Simulation summary

Crystal & Case & Method & Charge-state transition level (0/+) referenced to the VBM [eV] & Charge-state transition level (0/+) under the CBM [eV] & Charge-state transition level (−/0) referenced to the VBM [eV] & Charge-state transition level (−/0) under the CBM [eV] \\
\hline
β-ZnP2 & Ge incorporated on the P sublattice (Ge_P), site 4e at 0.08 0.74 0.89 & HSE06 & 0.36 & 1.07 & 0.95 & 0.48 \\